Simulation summary

Q: What does r²SCAN+U give for orthorhombic CuZnPdO4 (Imma)?
A: The convex hull distance ΔE_hull is 0.0 meV atom⁻¹ and the density is 6.52 g cm⁻³.

Q: What does r²SCAN with HSE06's shift give for amorphous Al73Si22Ba5 oxide (remark: a learned potential made the glass)?
A: The computed Tauc band gap is 6.005 eV and the n (λ = 633 nm) is 1.622.

Q: What does r²SCAN+rVV10 with HSE06 band edges give for a Br_{S} center in 1T-PtS2 (growth conditions giving the lowest defect formation energy)?
A: The formation energy in the +1 charge state with the Fermi level at the valence band maximum is 1.18 eV and the formation energy in the 0 charge state with the Fermi level at the valence band maximum is 2.16 eV.

Task: estimate the r²SCAN with HSE06's shift result for Ga2O3-In2O3-ZnO glass (molar ratio 60.2:25:14.8) (remark: a learned potential made the glass).
Answer: n (λ = 633 nm) 1.973

Q: What does DFT-r2SCAN give for orthorhombic Gd(SeO4)F (Pnma)?
A: The average spin moment ms per Gd site including the moments it induces is 7 Bohr magnetons.

Task: estimate the DFT-r2SCAN result for trigonal Pt2AuZn7 (P3m1).
Answer: real dielectric function ε1(633 nm) -20 and imaginary part of the dielectric function at 633 nm 9.1

Task: estimate the DFT-r2SCAN result for a tetragonal BaNi2Ge2(001) slab (I4/mmm) (terminated by a half layer of Ba, with Ge beneath).
Answer: mean in-plane tensile surface stress 1.1 N/m

Task: estimate the DFT-r2SCAN result for tetragonal Sc3Bi (I4/mmm).
Answer: shear modulus 38.9 GPa, modulus of elasticity in tension 97.1 GPa, Poisson ratio (ν) 0.25, density 5.95 g cm⁻³, bulk modulus 64.0 GPa and universal anisotropy index A^U 1.6

Q: What does r²SCAN with HSE06 band edges give for Mg on Ba's site in Ba3MgTa2O9 (P-3m1) (site 1a at 0 0 0)?
A: The number of unpaired electrons (q = +1) is 1 and the number of unpaired electrons (q = 0) is 0.00.

Q: What does DFT-r2SCAN give for tetragonal Zr4CoGe (P4/mcc)?
A: The density is 7.11 g cm⁻³.

Q: What does DFT-r2SCAN give for monoclinic Cu2HfTe3 (C2/m)?
A: The r2SCAN-BTE κl ∥ a at 300 K is 2.10 W m-1 K-1, the κL along b at 300 K (r2SCAN, phonon BTE) is 3.46 W m-1 K-1, the c-axis lattice thermal conductivity at 300 K from the Boltzmann transport equation with r2SCAN is 1.57 W m-1 K-1, the phonon MFP at 50% of cumulative κL at 300 K from the Boltzmann transport equation with r2SCAN is 54.1 nm, the isotopically pure average lattice thermal conductivity at 300 K (r2SCAN, BTE) is 2.41 W m-1 K-1 and the four-phonon contribution to the total scattering rate of heat-carrying phonons at 300 K (BTE, r2SCAN) is 7.7 %.

Task: estimate the DFT-r2SCAN result for BaPtCuZn (R3m).
Answer: width of the energy range where the principal components of Re ε differ in sign 0.00 eV and average interband dielectric loss factor ε″ over the 800–2500 nm band 33

Q: What does DFT-r2SCAN give for tetragonal NbZnGa (P4/nmm)?
A: The reflectance (λ = 450 nm) is 50 %, the reflectance (λ = 550 nm) is 51 %, the reflectance (λ = 633 nm) is 51 % and the reflectance (λ = 650 nm) is 51 %.

Task: estimate the DFT-r2SCAN result for ScIr2Sn2 (Pmmn).
Answer: elastic tensor component C44 60.4 GPa, elastic tensor component C55 75.9 GPa and elastic tensor component C66 74.5 GPa

Q: What does r²SCAN + spin-orbit coupling give for holes in CuInTeS (Cc) (remark: The undoped crystal's own electrons and holes change the coefficient by 10 μV/K or more up to 10¹⁸ per cm³ at 600 K and up to 10¹⁹ at 900 K, and the second set's often at heavier doping and lower temperature too. Those values, of which some even have their sign reversed, hang on the gap, and on giving electrons and holes the same relaxation time. r2SCAN usually makes a gap too narrow. HSE06 gives these bands a gap of 1.00 eV)?
A: The Seebeck coefficient S at T = 900 K and doping concentration 1e+18 cm⁻³ is -137 μV/K, the Seebeck coefficient S at T = 900 K and doping concentration 1e+19 cm⁻³ is 309 μV/K, the Seebeck coefficient S at T = 900 K and doping concentration 1e+20 cm⁻³ is 322 μV/K and the Seebeck coefficient S at T = 900 K and doping concentration 1e+21 cm⁻³ is 154 μV/K.

Q: What does DFT-r2SCAN give for hexagonal Mn4FeZnN2 (P-6m2)?
A: The Bader partial charge averaged over Mn sites is 0.86 e, the Bader partial charge averaged over Fe sites is -0.15 e, the Bader partial charge averaged over Zn sites is -0.26 e and the Bader partial charge averaged over N sites is -1.51 e.

Task: estimate the DFT-r2SCAN result for monoclinic Ca3Au4Al7 (C2/m).
Answer: mean atoms-in-molecules (AIM) basin volume for Ca 13.4 Å^3, mean atoms-in-molecules (AIM) basin volume for Au 35.3 Å^3 and mean atoms-in-molecules (AIM) basin volume for Al 13.0 Å^3

Task: estimate the DFT-r2SCAN result for tetragonal Ta4CoSi (P4/mcc).
Answer: ε2 at 0.5 eV excluding the intraband (Drude) term 63, ε2 at 0.75 eV excluding the intraband (Drude) term 38, ε2 at 1 eV excluding the intraband (Drude) term 42, ε2 at 1.25 eV excluding the intraband (Drude) term 36, ε2 at 1.5 eV excluding the intraband (Drude) term 27 and ε2 at 2 eV excluding the intraband (Drude) term 25

Q: What does DFT-r2SCAN give for orthorhombic LaAuOSe (Cmme)?
A: The r.m.s. amplitude of vibration of oxygen parallel to the a axis at 298 K is 0.082 Å, the r.m.s. amplitude of vibration of oxygen parallel to the b axis at 298 K is 0.084 Å, the rms displacement of O along c at 298 K is 0.098 Å, the r.m.s. amplitude of vibration of selenium parallel to the a axis at 298 K is 0.099 Å, the r.m.s. amplitude of vibration of selenium parallel to the b axis at 298 K is 0.110 Å and the rms displacement of Se along c at 298 K is 0.092 Å.

Q: What does DFT-r2SCAN give for tetragonal FeRh4CuAl2 (P4/mmm)?
A: The elastic tensor component C11 is 366 GPa, the elastic tensor component C12 is 113 GPa, the elastic tensor component C13 is 167 GPa, the elastic tensor component C33 is 309 GPa, the elastic tensor component C44 is 123 GPa and the elastic tensor component C66 is 70.9 GPa.

Task: estimate the r²SCAN+U result for interstitial O in Ca2Nd2FeNb3O14 (P2/c) (remark: 4f moments left out).
Answer: Eb of one added O atom -0.70 eV, volume occupied by a single inserted O atom 6.9 Å^3, M_tot(host cell + one O atom) − M_tot(host cell) 0.00 Bohr magnetons and absolute value of the volume change upon addition of a single oxygen atom 6.87 Å^3

Q: What does DFT-r2SCAN give for monoclinic ordered Sc0.25Al0.75N (Cm) (at 600 kelvin)?
A: The lattice thermal conductivity κL is 36 W m-1 K-1, the phonon thermal conductivity of the isotopically pure crystal is 36 W m-1 K-1, the lattice thermal conductivity including grain-boundary scattering (100 nm grains) is 23 W m-1 K-1, the phonon thermal diffusivity Dph is 11 mm²/s, the isochoric heat capacity per unit volume is 3.22 MJ/(m³ K) and the anharmonic phonon linewidth as a percentage of phonon frequency (weighted by heat capacity) is 0.77.

Task: estimate the DFT-r2SCAN result for rhombohedral Na3Ir2O6 (R-3).
Answer: total spin magnetic moment with spin-orbit coupling 0.71 μB per formula unit

Task: estimate the DFT-r2SCAN result for monoclinic NaBa4Pu3O12 (C2/m).
Answer: effective hole mass parallel to b 3.6 m_e and hole effective mass perpendicular to the ab plane 4.7 m_e